Computed values

FeBSi [C2/m] by PBEsol+DMFT → electronic heat capacity coefficient γ 14.538 mJ/(mol K²)
Nb2MoCo [P4/mmm], +3.6% axial strain along [001] at fixed cross-section by PBEsol+DMFT → electronic heat capacity coefficient γ 16.244 mJ/(mol K²)
Y2Ni3InGe4 [P-4m2] by PBEsol+DMFT → electronic heat capacity coefficient γ 10.04 mJ/(mol K²)
NbNiCo4 [F-43m] by PBEsol+DMFT → electronic heat capacity coefficient γ 70.56 mJ/(mol K²)
Ni4S [I-42m], cell parameters taken from Pd4S by PBEsol+DMFT → electronic heat capacity coefficient γ 116.90 mJ/(mol K²)
Ni2Cu4SnSb7 [Pm] by PBEsol+DMFT → electronic heat capacity coefficient γ 14.29 mJ/(mol K²)
TiPd3 [I4/mmm] by PBEsol+DMFT → electronic heat capacity coefficient γ 5.136 mJ/(mol K²)
FeIr2Rh [I-4m2], at 4 GPa by PBEsol+DMFT → electronic heat capacity coefficient γ 35.156 mJ/(mol K²)
Mn4NbPtC2 [Immm] by PBEsol+DMFT → electronic heat capacity coefficient γ 33.800 mJ/(mol K²)
BaCoIn3 [Pm-3m], cell parameters taken from BaRuIn3 by PBEsol+DMFT → electronic heat capacity coefficient γ 8.440 mJ/(mol K²)
Ni2AuZn [Pmmn] by PBEsol+DMFT → electronic heat capacity coefficient γ 9.856 mJ/(mol K²)
ruthenium monoboride (RuB) [P-6m2] by PBEsol+DMFT → electronic heat capacity coefficient γ 1.390 mJ/(mol K²)
ordered W0.5Mo0.5N [P-6m2] by PBEsol+DMFT → electronic heat capacity coefficient γ 2.812 mJ/(mol K²)
RhNi4Cu4 [I4/mmm], (100) face, 7.6 Å thin film by PBEsol+DMFT → electronic heat capacity coefficient γ 88.065 mJ/(mol K²)
TaW2Mo [Imm2] by PBEsol+DMFT → electronic heat capacity coefficient γ 3.536 mJ/(mol K²)
ScRuGa [P-62m] by PBEsol+DMFT → electronic heat capacity coefficient γ 4.527 mJ/(mol K²)
Zr5TiGa2C2 [Amm2] by PBEsol+DMFT → electronic heat capacity coefficient γ 19.15 mJ/(mol K²)
TaVCr4Ga2 [I4/mmm] by PBEsol+DMFT → electronic heat capacity coefficient γ 76.632 mJ/(mol K²)
bismuth nickel oxide (BiNiO3) [R-3c] by PBEsol+DMFT → electronic heat capacity coefficient γ 13.020 mJ/(mol K²)
VCoGe [Pnma], (010) face, 3.6 Å thin film by PBEsol+DMFT → electronic heat capacity coefficient γ 12.576 mJ/(mol K²)
TiNiGe [Pnma] by PBEsol+DMFT → electronic heat capacity coefficient γ 0.960 mJ/(mol K²)
Ni7Cu2 [P-62m] by PBEsol+DMFT → electronic heat capacity coefficient γ 170.73 mJ/(mol K²)
HfRuSi [Pnma] by PBEsol+DMFT → electronic heat capacity coefficient γ 2.295 mJ/(mol K²)
TiVPtS6 [Cm] by PBEsol+DMFT → electronic heat capacity coefficient γ 36.144 mJ/(mol K²)
Ti3CuAl2 [P2/m] by PBEsol+DMFT → electronic heat capacity coefficient γ 20.058 mJ/(mol K²)
YMoO4 [C2/c] by PBEsol+DMFT → electronic heat capacity coefficient γ 41.862 mJ/(mol K²)
YCu2O4 [I41/a], biaxial ε∥ = -1.5%, (001) plane by PBEsol+DMFT → electronic heat capacity coefficient γ 19.271 mJ/(mol K²)
LuCuCoP2 [I-4m2], cell parameters taken from LaCuCoP2 by PBEsol+DMFT → electronic heat capacity coefficient γ 5.700 mJ/(mol K²)
NiAgAl2 [Imm2] by PBEsol+DMFT → electronic heat capacity coefficient γ 3.736 mJ/(mol K²)
MoVPt2S8 [P2], cell parameters taken from MoVPt2Se8 by PBEsol+DMFT → electronic heat capacity coefficient γ 43.86 mJ/(mol K²)
VZrCN [R3m] by PBEsol+DMFT → electronic heat capacity coefficient γ 5.592 mJ/(mol K²)
VRh3 [Pm-3m] by PBEsol+DMFT → electronic heat capacity coefficient γ 6.468 mJ/(mol K²)